DFT results

compound; symmetry; theory; result
HgCs2I4; No. 11; DFT (r2SCAN); unit cell volume (14 atoms) 706.3 Å³
Sn5Sr3O12; No. 230; DFT (r2SCAN); "unit cell volume 2410 Å³; number of formula units Z 8"
Au2LaBaSb2; No. 194; r2SCAN+rVV10; unit cell volume (12 atoms) 343.9 Å³
SiSSe; No. 12; PET-OMat-S+D3(BJ) (machine-learned potential); unit-cell volume (Z = 4) 306.4 Å³
ScHg2CuSe4; No. 8; DFT (r2SCAN); "unit-cell volume 427.5 Å³; number of formula units Z 2; volume per atom 26.72 Å³"
AuLiF6; No. 148; r2SCAN+rVV10; "unit-cell volume (hexagonal axes, 24 atoms) 278.4 Å³; volume per atom 11.60 Å³"
Co3Fe; No. 123; DFT (r2SCAN); "unit cell volume (Z = 1) 44.25 Å³; volume per atom 11.06 Å³"
In8Pd3Ni; No. 221; DFT (r2SCAN); "unit cell volume 254.7 Å³; number of atoms in the cell 12"
Zr2Sc4S9; No. 165; DFT (r2SCAN); "unit cell volume 638.1 Å³; number of formula units Z 2; volume per atom 21.27 Å³"
Pb2SeTe; No. 31; rev-vdW-DF2; "conventional cell volume (8 atoms) 257.0 Å³; volume per atom 32.13 Å³"
In5AgTe8; No. 111; DFT (r2SCAN); volume of the conventional unit cell (14 atoms) 503.9 Å³
LaBiSc2O6; P-3m1; MACE-MPA-0 (machine-learned potential); "unit cell volume 150.6 Å³; number of formula units Z 1"